According to r²SCAN, B2GdIr (Pnma) has a unit cell volume (16 atoms) of 203.8 Å³.
At the MACE-MPA-0 (machine-learned potential) level, ZrMoRu2N2 (P4mm) shows a unit cell volume (6 atoms) of 78.14 Å³.